Calculated properties

compound  symmetry  theory  cell volume V (Z = 1) [Å³]
BaMgCo$_{2}$F$_{8}$  P$\bar{1}$  r²SCAN+U  169.7